Computed values

## Al$_{4}$NiMg(211) surface (Pmma), spin polarisation off
r²SCAN results
surface energy: 1.07 J/m²

## diiron carbide(101) surface (Pnnm), Fe-terminated, with C beneath
r²SCAN results
surface energy: 1.66 J/m²

## WCu$_{3}$SbTe$_{3}$(02$\bar{2}$1) surface (R3m)
r²SCAN results
remark: may be polar
surface energy: 0.62 J/m²

## YSbS$_{3}$(100) surface (Pnma)
r²SCAN results
surface energy: 0.30 J/m²